Within DFT (r2SCAN), Mg5Au4Zn4 intermetallic (space group I4/m, tetragonal) (remark: metallic, and in good metals electrons carry most of the heat) is found to have a B/G ratio of 3.66, a vl of 3.66 km s⁻¹, a shear sound velocity of 1.64 km s⁻¹, an average sound speed v_avg of 1.85 km s⁻¹, a Debye temperature of 210 K and a minimum lattice contribution to the thermal conductivity of 0.56 W/mK.
InGeTe3 (space group P-31m) was studied in rVV10 (remark: doubtful: the gap is so narrow that the bands may be inverted), where its effective mass of electrons equals 0.15 mₑ.
the Mg3P2 (110) (Ia-3)/Bi2O2Se (103) (I4/mmm) interface was studied in r²SCAN+rVV10 with HSE06 band edges, where its valence-band offset (Mg3P2 minus Bi2O2Se) equals -0.07 eV.
Within DFT (r2SCAN), Fe77Zr11B12 glass (remark: a learned potential made the glass) is found to have a mass per unit volume of 7.33 g cm⁻³.
Within DFT (LDA), a (001) slab of MgScGa intermetallic (space group Pnma, orthorhombic) (4.1 Å thick layer) (remark: doubtful: it includes the strain energy of another functional's geometry) is found to have a surface energy of 1.33 J m⁻².
aluminium selenide (space group Pna21, orthorhombic) (at 6 GPa) was studied in DFT (r2SCAN), where its unit-cell edge length a equals 6.341 Å, its unit-cell parameter b equals 10.89 Å, its lattice parameter c equals 11.64 Å, its theoretical density equals 4.805 g cm⁻³, its ⟨dNN⟩ equals 2.383 Å and its minimum distance from Se to its nearest neighbors equals 2.310 Å. In the lab, Al2Se3 (α) at ambient pressure shows a density of 3.91 g/cm³.
A15 V3Rh was studied in DFT (r2SCAN), where its bulk modulus B0 equals 234 GPa.
Pb(111) on LaPO4(001) (monazite structure) was studied in r²SCAN+rVV10 with HSE06 band edges, where its barrier height ΦBn equals 2.94 eV.
Within r²SCAN+rVV10, the interchange of one Cd atom and one Hg atom in ordered Hg0.5Cd0.5S (space group P-4m2, tetragonal) (charge: 0) is found to have a ΔE for site exchange of a nearby atom pair of -0.01 eV.
Hf2MnNi3 intermetallic (space group P63/mmc, hexagonal) was studied in DFT (r2SCAN), where its magnitude of CQ(Mn) equals 22.8 MHz, its highest-frequency Mn NQR line equals 6.85 MHz, its Vzz at the Ni nucleus equals 1.29 ×10²¹ V/m², its (Vxx − Vyy)/Vzz at the Ni site equals 0.58, its magnitude of CQ(Ni) equals 5.05 MHz and its highest-frequency Ni NQR line equals 2.66 MHz.
the zinc vanadium oxide Zn2V3O8 (space group C2/m, monoclinic) was studied in r²SCAN+U, where its average volume of zinc atoms by Bader partitioning equals 9.8 Å³, its average volume of vanadium atoms by Bader partitioning equals 6.8 Å³ and its average volume of oxygen atoms by Bader partitioning equals 12.3 Å³.
Within r²SCAN+rVV10, 51Ta2O5·49Al2O3 glass (remark: a learned potential made the glass) is found to have a harmonic vibrational heat capacity per unit mass at 500 K of 0.467 J/g·K and a harmonic vibrational heat capacity per unit mass at 600 K of 0.488 J/g·K.
Within r²SCAN+rVV10, Ge33As12Se55 glass (remark: a learned potential made the glass) is found to have a harmonic vibrational heat capacity per unit mass at 500 K of 0.320 J/g·K and a harmonic vibrational heat capacity per unit mass at 600 K of 0.322 J/g·K.
Mn5V(PO4)6 (space group P1, triclinic) was studied in r²SCAN+U, where its hole effective mass mh* at 9° from the (001) normal equals 34 mₑ.
A (001) slab of neodymium monotelluride (roughly 10 Å in thickness, outermost Nd sites occupied by Mn) was studied in DFT-PBEsol, where its ⟨dNN⟩ equals 2.938 Å, its thickness between the outermost atoms equals 6.250 Å and its distance from a substituted site to the nearest host atom in the film equals 2.751 Å.
Cd3ZnSTe2Se (space group Pm) was studied in DFT (r2SCAN), where its formation energy per atom equals -0.61 eV/atom.
Within DFT (r2SCAN), the cesium cadmium arsenide CsCdAs (space group P4/nmm, tetragonal) is found to have a theoretical density of 5.541 g cm⁻³, a ⟨dNN⟩ of 3.091 Å, a unit-cell edge length a of 4.682 Å, a lattice parameter c of 8.756 Å and a mean Cs-site bond distance (CN = 9) of 3.785 Å.
Pt3Cu2 (space group R-3m) was studied in TM (remark: doubtful: the cell isn't fully relaxed), where its cell volume per atom equals 13.8 A^3/atom.
the CaGa2As2O7(0001) surface (space group R32, rhombohedral) (terminated by half a plane of Ca, with 3 O beneath, from the bulk band edges) was studied in DFT (r2SCAN), where its surface ionization potential equals 4.94 eV.
Within HSE06 + SOC, holes in Cu3Au-type Pt3Pb is found to have a thermopower at 300 K for a doping level of 1e+18 cm⁻³ of 29 μV K⁻¹, a thermopower at 300 K for a doping level of 1e+19 cm⁻³ of 30 μV K⁻¹, a thermopower at 300 K for a doping level of 1e+20 cm⁻³ of 35 μV K⁻¹ and a thermopower at 300 K for a doping level of 1e+21 cm⁻³ of 55 μV K⁻¹.
Ag in an interstitial position (Ag_{i}) in Si33.33O66.67 glass (average over sites) was studied in hybrid DFT (HSE06) (remark: this method missed its lab check; a learned potential made the glass; HSE06 spreads holes too much in silica), where its ε_vert(+2→+1) − E_VBM equals 0.43 eV, its vertical transition level (+2 → +1), depth below the conduction band minimum equals 7.07 eV, its ε_vert(+1→0) − E_VBM equals 6.24 eV, its vertical transition level (+1 → 0), depth below the conduction band minimum equals 1.25 eV, its ε_vert(0→+1) − E_VBM equals 3.75 eV and its vertical transition level (0 → +1), depth below the conduction band minimum equals 3.75 eV.
Within r²SCAN0, CuAgHgSnTe4 (space group I-4, tetragonal) is found to have a computed band gap of 0.98 eV.
paramelaconite (Cu4O3) was studied in DFT-PBEsol, where its bulk modulus B0 equals 138 GPa.
NaCdBS3 (space group Cc, monoclinic) was studied in r²SCAN+rVV10, where its cell volume per atom equals 20.3 A^3/atom.